Calculated properties

Q: What does DFT-HSE06 give for the vacancy-Sn pair (VGa–SnGa) in β-gallium oxide (remark: Sn_Ga–v_Ga can rearrange into a lower defect)?
A: The (0/2−) CTL above the VBM is 1.75 eV and the (0/2−) CTL below the CBM is 2.43 eV.

Task: estimate the DFT-HSE06 result for Pt on the Ni site (PtNi) in Sc2Ni2O7 (scandium nickel oxide) in Fd-3m (on 1 of 8 sublattice sites).
Answer: lattice constant a 9.470 angstrom, doped-site bond distance d_avg, averaged over the 6 nearest neighbours 1.955 angstrom and lattice volume change on a per-atom basis 1.824 %

Task: estimate the r²SCAN with HSE06 band edges result for N vacancy in β-TaON in P21/c (in the growth that favours it most) (remark: further charges may be stable).
Answer: defect formation energy E^f for a mid-gap Fermi level -0.05 eV

Q: What does Boltzmann equation in r²SCAN+rVV10 give for Cd4TeS3 in R3m?
A: The coherence fraction κC/(κP + κC) at room temperature from r2SCAN BTE calculations is 3.00 %, the highest-to-lowest directional ratio of lattice thermal conductivity κl at room temperature obtained by solving the BTE with r2SCAN force constants is 1.52, the lowest principal lattice thermal conductivity at room temperature from the phonon Boltzmann equation with r2SCAN force constants is 2.85 W/mK, the average phonon linewidth-to-frequency ratio at room temperature from the Boltzmann transport equation with r2SCAN is 1.70 %, the r2SCAN BTE lattice thermal conductivity at room temperature, averaged over x, y and z is 3.84 W/mK and the average κ_lat (r2SCAN+vdW, 300 K, grain size 20 nm) is 1.53 W/mK.

Experiment gives the interface of ZnTe with CdSe (zincblende) a conduction band offset of 1.22 eV (in size, film, type II alignment, x-ray photoelectron spectroscopy).
Q: What does r²SCAN+rVV10 with HSE06 band edges give for the cubic CdSe(110)/ZnTe(110) interface?
A: The conduction band step from ZnTe to CdSe is -1.46 eV.

Q: What does r²SCAN+rVV10 give for anti-CdI2-structured Nb2C(0001) with a Ca(001) overlayer?
A: The separation work is 2.07 J/m2, the min(W_sep, 2γ_metal) is 1.10 J/m2, the wetting angle is 0 ° and the interfacial separation is 2.84 angstrom.

When CuFeO2 (R-3m) is measured, the ordered moment is 4.4 μB (delafosite, for Fe).
Q: What does BEEF-vdW give for delafossite CuFeO2 in R-3m?
A: The spin magnetic moment μS on the iron atom is 3.70 μ_B.

Q: What does r²SCAN+rVV10 give for Ba2ScNpSe6 (barium scandium neptunium selenide) in P2_1/c?
A: The ΔE_hull is 55 meV atom⁻¹, the atomization energy per atom is 4.90 eV per atom, the mass per unit volume is 5.88 g/cm^3 and the ΔHf (incl. SOC) is -1.928 eV per atom.